DFT results

Formula & Space group & Method & Result \\
\hline
C$_7$H$_{11}$ClN$_2$OS & C2, no. 5 & r²SCAN+rVV10 shifted to the HSE06 gap & long-wavelength refractive index 1.71; high-frequency dielectric constant ε$_∞$ 2.91; optical constant n at 589 nm 1.74; long-wavelength birefringence 0.218; birefringence value (Δn) at λ = 589 nm 0.247; Abbe number V$_d$ 32 \\
barium phosphide (Ba$_4$P$_3$) & Pbam, no. 55 & r²SCAN+rVV10 shifted to the HSE06 gap & long-wavelength refractive index 2.80; high-frequency dielectric constant ε$_∞$ 7.82; optical constant n at 589 nm 3.47; long-wavelength birefringence 0.102; birefringence value (Δn) at λ = 589 nm 0.231; threshold energy for direct absorption of 1 per micrometer 1.82 eV \\
Sr2SnAsP & P21/m & r²SCAN+rVV10 shifted to the HSE06 gap & long-wavelength refractive index 3.06; high-frequency dielectric constant ε$_∞$ 9.34; optical constant n at 589 nm 3.76; long-wavelength birefringence 0.343; birefringence value (Δn) at λ = 589 nm 0.715; threshold energy for direct absorption of 1 per micrometer 1.16 eV \\
rubidium bismuth molybdenum oxide (RbBiMo$_2$O$_8$) & P2$_1$/c, no. 14 & r²SCAN shifted to the HSE06 gap + SOC & long-wavelength refractive index 2.15; high-frequency dielectric constant ε$_∞$ 4.61; optical constant n at 589 nm 2.23; long-wavelength birefringence 0.069; birefringence value (Δn) at λ = 589 nm 0.092; Abbe number V$_d$ 18 \\
rubidium uranium osmium oxide (RbUOsO$_6$) & Imma, no. 74 & r²SCAN shifted to the HSE06 gap & long-wavelength refractive index 2.57; high-frequency dielectric constant ε$_∞$ 6.58; optical constant n at 589 nm 3.96; long-wavelength birefringence 0.761; birefringence value (Δn) at λ = 589 nm 3.147; threshold energy for direct absorption of 1 per micrometer 1.94 eV \\
UPb2Rb3S6 & C2/m & r²SCAN+rVV10 shifted to the HSE06 gap & long-wavelength refractive index 2.39; high-frequency dielectric constant ε$_∞$ 5.70; optical constant n at 589 nm 2.57; long-wavelength birefringence 0.225; birefringence value (Δn) at λ = 589 nm 0.318; threshold energy for direct absorption of 1 per micrometer 2.68 eV \\
K$_4$Pb$_9$ intermetallic & P2$_1$/m, no. 11 & r²SCAN shifted to the HSE06 gap & long-wavelength refractive index 4.30; high-frequency dielectric constant ε$_∞$ 18.5; optical constant n at 589 nm 4.12; long-wavelength birefringence 0.551; birefringence value (Δn) at λ = 589 nm 0.521; threshold energy for direct absorption of 1 per micrometer 0.64 eV \\
LiSeF$_5$ & Cc, no. 9 & r²SCAN shifted to the HSE06 gap & long-wavelength refractive index 1.51; high-frequency dielectric constant ε$_∞$ 2.29; optical constant n at 589 nm 1.53; long-wavelength birefringence 0.121; birefringence value (Δn) at λ = 589 nm 0.128; Abbe number V$_d$ 51 \\
sodium lithium aluminum phosphide (Na$_2$LiAlP$_2$) & Cmce, no. 64 & r²SCAN shifted to the HSE06 gap & long-wavelength refractive index 2.54; high-frequency dielectric constant ε$_∞$ 6.45; optical constant n at 589 nm 2.76; long-wavelength birefringence 0.077; birefringence value (Δn) at λ = 589 nm 0.108; threshold energy for direct absorption of 1 per micrometer 2.84 eV \\
Fr2ICl & R-3m, no. 166 & r²SCAN shifted to the HSE06 gap + SOC & long-wavelength refractive index 1.69; high-frequency dielectric constant ε$_∞$ 2.87; optical constant n at 589 nm 1.73; long-wavelength birefringence 0.010; birefringence value (Δn) at λ = 589 nm 0.012; Abbe number V$_d$ 30 \\
Ca$_9$B$_2$C$_4$Cl$_8$ & Cmcm, no. 63 & r²SCAN shifted to the HSE06 gap & long-wavelength refractive index 2.09; high-frequency dielectric constant ε$_∞$ 4.35; optical constant n at 589 nm 2.26; long-wavelength birefringence 0.271; birefringence value (Δn) at λ = 589 nm 0.525; threshold energy for direct absorption of 1 per micrometer 2.40 eV \\
Ag(NH$_3$)CN & Pbcm, no. 57 & r²SCAN+rVV10 shifted to the HSE06 gap & long-wavelength refractive index 1.92; high-frequency dielectric constant ε$_∞$ 3.70; optical constant n at 589 nm 2.01; long-wavelength birefringence 0.091; birefringence value (Δn) at λ = 589 nm 0.096; Abbe number V$_d$ 14 \\
cesium lithium vanadium selenide (Cs$_2$LiVSe$_4$) & Fddd, no. 70 & r²SCAN+rVV10 shifted to the HSE06 gap & long-wavelength refractive index 2.27; high-frequency dielectric constant ε$_∞$ 5.14; optical constant n at 589 nm 2.74; long-wavelength birefringence 0.064; birefringence value (Δn) at λ = 589 nm 0.428; threshold energy for direct absorption of 1 per micrometer 2.11 eV \\
cesium lutetium iron oxide (CsLuFeO$_3$) & Cmcm, no. 63 & r²SCAN+U shifted to the HSE06 gap & long-wavelength refractive index 1.92; high-frequency dielectric constant ε$_∞$ 3.70; optical constant n at 589 nm 1.99; long-wavelength birefringence 0.139; birefringence value (Δn) at λ = 589 nm 0.178; threshold energy for direct absorption of 1 per micrometer 2.76 eV \\
Tl$_6$SeI$_4$ & P4/mnc, no. 128 & r²SCAN+rVV10 shifted to the HSE06 gap & long-wavelength refractive index 2.69; high-frequency dielectric constant ε$_∞$ 7.23; optical constant n at 589 nm 3.06; long-wavelength birefringence 0.107; birefringence value (Δn) at λ = 589 nm 0.296; threshold energy for direct absorption of 1 per micrometer 2.00 eV \\
magnesium manganese scandium oxide (MgMnSc$_2$O$_6$) & R-3, no. 148 & r²SCAN+U shifted to the HSE06 gap & long-wavelength refractive index 2.13; high-frequency dielectric constant ε$_∞$ 4.52; optical constant n at 589 nm 2.19; long-wavelength birefringence 0.001; birefringence value (Δn) at λ = 589 nm 0.009; Abbe number V$_d$ 23 \\
Li$_3$VP$_2$O$_8$ & P-1, no. 2 & r²SCAN+U shifted to the HSE06 gap & long-wavelength refractive index 1.71; high-frequency dielectric constant ε$_∞$ 2.94; optical constant n at 589 nm 1.73; long-wavelength birefringence 0.073; birefringence value (Δn) at λ = 589 nm 0.083; Abbe number V$_d$ 48 \\
Mn$_6$(PO$_4$)$_4$·H$_2$O & Cc, no. 9 & r²SCAN+U shifted to the HSE06 gap & long-wavelength refractive index 1.69; high-frequency dielectric constant ε$_∞$ 2.84; optical constant n at 589 nm 1.70; long-wavelength birefringence 0.005; birefringence value (Δn) at λ = 589 nm 0.005; Abbe number V$_d$ 60 \\
TiRb$_2$Br$_2$Cl$_4$ & I4/mmm, no. 139 & r²SCAN+rVV10 shifted to the HSE06 gap & long-wavelength refractive index 1.94; high-frequency dielectric constant ε$_∞$ 3.76; optical constant n at 589 nm 2.05; long-wavelength birefringence 0.070; birefringence value (Δn) at λ = 589 nm 0.105; Abbe number V$_d$ 9.3 \\
Ag$_2$GeSiS$_4$ & Pmn2$_1$, no. 31 & r²SCAN shifted to the HSE06 gap & long-wavelength refractive index 2.62; high-frequency dielectric constant ε$_∞$ 6.87; optical constant n at 589 nm 2.85; long-wavelength birefringence 0.398; birefringence value (Δn) at λ = 589 nm 0.606; threshold energy for direct absorption of 1 per micrometer 2.97 eV \\
samarium terbium oxide (Sm$_3$TbO$_6$) & R-3, no. 148 & r²SCAN shifted to the HSE06 gap & long-wavelength refractive index 1.92; high-frequency dielectric constant ε$_∞$ 3.70; optical constant n at 589 nm 1.96; long-wavelength birefringence 0.003; birefringence value (Δn) at λ = 589 nm 0.004; Abbe number V$_d$ 41 \\
strontium lead zirconium oxide (Sr$_2$PbZrO$_6$) & P2$_1$/c, no. 14 & r²SCAN shifted to the HSE06 gap & long-wavelength refractive index 2.04; high-frequency dielectric constant ε$_∞$ 4.18; optical constant n at 589 nm 2.10; long-wavelength birefringence 0.010; birefringence value (Δn) at λ = 589 nm 0.011; Abbe number V$_d$ 25 \\
Na3Tl2I5 & R-3m & r²SCAN shifted to the HSE06 gap + SOC & long-wavelength refractive index 2.11; high-frequency dielectric constant ε$_∞$ 4.46; optical constant n at 589 nm 2.23; long-wavelength birefringence 0.071; birefringence value (Δn) at λ = 589 nm 0.091; Abbe number V$_d$ 12 \\
BaNa$_2$SiO$_4$ & I-42m, no. 121 & r²SCAN shifted to the HSE06 gap & long-wavelength refractive index 1.67; high-frequency dielectric constant ε$_∞$ 2.78; optical constant n at 589 nm 1.69; long-wavelength birefringence 0.031; birefringence value (Δn) at λ = 589 nm 0.033; Abbe number V$_d$ 52 \\
C10H15CaNO9P2 & P-1 & r²SCAN+rVV10 shifted to the HSE06 gap & long-wavelength refractive index 1.66; high-frequency dielectric constant ε$_∞$ 2.75; optical constant n at 589 nm 1.69; long-wavelength birefringence 0.189; birefringence value (Δn) at λ = 589 nm 0.217; Abbe number V$_d$ 33 \\
iron uranium bromide (FeUBr$_6$) & C2/m, no. 12 & r²SCAN+U+rVV10 shifted to the HSE06 gap & long-wavelength refractive index 1.96; high-frequency dielectric constant ε$_∞$ 3.85; optical constant n at 589 nm 2.02; long-wavelength birefringence 0.088; birefringence value (Δn) at λ = 589 nm 0.111; Abbe number V$_d$ 22 \\
sodium magnesium scandium bromide (NaMgScBr$_6$) & P-31c, no. 163 & r²SCAN+rVV10 shifted to the HSE06 gap & long-wavelength refractive index 1.86; high-frequency dielectric constant ε$_∞$ 3.45; optical constant n at 589 nm 1.91; long-wavelength birefringence 0.019; birefringence value (Δn) at λ = 589 nm 0.021; Abbe number V$_d$ 25 \\
lead yttrium iodide (PbY$_2$I$_2$) & R-3m, no. 166 & r²SCAN+rVV10 shifted to the HSE06 gap & long-wavelength refractive index 3.42; high-frequency dielectric constant ε$_∞$ 11.7; optical constant n at 589 nm 2.39; long-wavelength birefringence 0.767; birefringence value (Δn) at λ = 589 nm 1.852; threshold energy for direct absorption of 1 per micrometer 0.99 eV \\
TaNiLaSrO6 & F-43m & r²SCAN+U shifted to the HSE06 gap & long-wavelength refractive index 2.08; high-frequency dielectric constant ε$_∞$ 4.32; optical constant n at 589 nm 2.12; Abbe number V$_d$ 36; threshold energy for direct absorption of 1 per micrometer 4.98 eV; calculated absorption threshold measured from the band-gap energy 0.18 eV \\
Ba2SrI6 & P-62m & r²SCAN+rVV10 shifted to the HSE06 gap & long-wavelength refractive index 2.07; high-frequency dielectric constant ε$_∞$ 4.29; optical constant n at 589 nm 2.14; long-wavelength birefringence 0.034; birefringence value (Δn) at λ = 589 nm 0.040; Abbe number V$_d$ 22 \\
potassium cadmium iron oxide (K$_2$CdFeO$_4$) & I-4, no. 82 & r²SCAN+U shifted to the HSE06 gap & long-wavelength refractive index 1.96; high-frequency dielectric constant ε$_∞$ 3.85; optical constant n at 589 nm 2.11; long-wavelength birefringence 0.230; birefringence value (Δn) at λ = 589 nm 0.303; threshold energy for direct absorption of 1 per micrometer 2.67 eV \\
C$_{24}$H$_{16}$Cu$_4$N$_{30}$ & P-1, no. 2 & r²SCAN+rVV10 shifted to the HSE06 gap & long-wavelength refractive index 2.07; high-frequency dielectric constant ε$_∞$ 4.28; optical constant n at 589 nm 2.37; long-wavelength birefringence 0.697; birefringence value (Δn) at λ = 589 nm 0.851; threshold energy for direct absorption of 1 per micrometer 2.09 eV \\